compound & symmetry & case & method & remark & result \\
\hline
Sr3Ga4Al2 & C2/m & - & r²SCAN & - & computed E$_g$ 0.00 eV \\
Ba2HFI2 & P-4m2 & - & r2SCAN+rVV10 & - & average electron effective mass 0.51 m₀ \\
tetragonal TiFe$_2$Al & P4/mmm, No. 123 & - & r²SCAN & - & DOS near E$_F$ (about ±0.2 eV) 0.627 states/eV per atom; avg. Fermi velocity v$_F$ 2.241 10⁵ m/s; spin polarisation in the vicinity of the Fermi level -85.73 %; largest on-site spin moment 0.759 μ_B; local orbital moment on the most magnetic species 0.021 μ_B \\
tetragonal In$_2$SbTe & P4/mmm, No. 123 & - & r2SCAN+rVV10 & - & mean net atomic charge of In from Bader analysis 0.61 e; mean net atomic charge of Sb from Bader analysis -0.53 e; mean net atomic charge of Te from Bader analysis -0.69 e \\
orthorhombic SrPd & Cmcm, No. 63 & - & r²SCAN & - & temperature coefficient of resistivity at 300 K 0.34 % per K; ρ(77 K) 5.8 μΩ cm; 300 K resistivity of a 8 nm line along the most conductive of the three axes 63 μΩ cm; 300 K current-weighted mean free path of conduction electrons 32 nm; Drude lifetime τ$_D$ at T = 300 K 48 fs; electronic contribution to the thermal conductivity at 300 K (Wiedemann–Franz law) 27 W/m-K \\
tetragonal BaRhAl$_6$ & P4/mmm, No. 123 & - & r²SCAN & - & mean net atomic charge of Ba from Bader analysis 1.07 e; mean net atomic charge of Rh from Bader analysis -3.66 e; mean net atomic charge of Al from Bader analysis 0.43 e \\
amorphous Sb26Te53Se21 & - & - & r2SCAN with HSE06's shift & a learned potential made the glass & n(1550 nm) 4.573 \\
CsBeVSe3 & Cmcm & - & r2SCAN+rVV10 shifted to the HSE06 gap & - & index of refraction along a at a wavelength of 589 nm 1.96; n$_b$(589 nm) 2.50; refractive index along the c axis at 589 nm 2.63 \\
CsFeS2 & Immm & - & r2SCAN + spin-orbit coupling & - & MAE per unit volume 0.14 MJ/m³; magnetic anisotropy energy (MAE) 0.10 meV per magnetic atom \\
Cs3Rh2F9 & P63/mmc & - & r²SCAN & - & formation energy from the elements -2.40 eV/atom \\
tetragonal Ag$_2$AlBS$_4$ & I$\bar{4}$, No. 82 & substitutional Mg impurity at the Al site (Mg$_{\mathrm{Al}}$), in the growth that favours it most & r2SCAN with HSE06 band edges & - & formation energy in the 0 charge state with the Fermi level at the valence band maximum 1.17 eV; formation energy in the -1 charge state with the Fermi level at the valence band maximum 1.40 eV \\
monoclinic NiAl$_2$TeO$_6$ & C2/c, No. 15 & - & r2SCAN+U & - & hull distance 70 meV per atom; mass density 4.89 g cm⁻³; spin-orbit-corrected formation energy per atom -2.239 eV/atom \\